- CuSr2O3(101) [Immm, #71], Sr termination above O: r2SCAN (remark: The ionisation energy lies outside the usual range, so it may be wrong) calculated surface electronic gap 0.87 eV
- AuK5P2(10-11) [P63/mmc, #194], K termination above K, K and KP: r²SCAN+rVV10 calculated surface electronic gap 0.00 eV
- SnPt2Se6(20-1) [C2/m, #12], Se termination above 2 Se: r²SCAN+rVV10 calculated surface electronic gap 0.68 eV
- Ca2Mn3O8 [C2/m], (100) surface, ending in Ca over 4 O: r²SCAN+U calculated surface electronic gap 2.04 eV